Calculated properties

cubic BAs in F-43m, interstitial H
functional: the study of a defect in DD-RSH-CAM (with r2SCAN's lattice and size correction)
formation energy of interstitial H⁺ at the valence-band top, from H2 gas, by DD-RSH-CAM: 2.29 eV